Calculated properties

formula & symmetry & case & method & result \\
\hline
MgCaO$_{2}$ & R-3m & biaxially strained by -2.4% in the (0001) plane, cell otherwise fixed & r²SCAN & static dielectric constant κ 11.2 \\
Ca$_{4}$MgPd$_{5}$ & P4/mmm & - & r²SCAN & compression modulus 66 GPa \\
Ta$_{2}$O$_{5}$ & Cmcm & - & r²SCAN & conduction-band effective mass 1.10 m0 \\
CsKBaCdBi2 & Pmc21 & - & r2SCAN+rVV10 & DOS at E$_{F}$ 0.008 per eV per atom \\
AgMgAlF$_{6}$ & P-31c & - & HSE & calculated E$_{gap}$ 5.14 eV \\
C$_{4}$H$_{7}$I$_{2}$NO$_{2}$ & Cc & - & GGA-PBEsol & formation enthalpy -0.40 eV per atom \\
Cs6CdS4 & P63mc & - & r2SCAN+rVV10 & n(Cs 5p) per atom summed over filled states 6.0; occupied Cs 5p band center relative to the valence band maximum -8.27 eV; n(Cd 4d) per atom summed over filled states 10; occupied Cd 4d band center relative to the valence band maximum -7.05 eV; n(S 3p) per atom summed over filled states 5.4; occupied S 3p band center relative to the valence band maximum -0.61 eV \\
CaYON & P4/mmm & - & r²SCAN & mean Bader atomic volume of calcium 11.5 Å^3; mean Bader atomic volume of yttrium 13.2 Å^3; mean Bader atomic volume of oxygen 15.2 Å^3; mean Bader atomic volume of nitrogen 17.2 Å^3 \\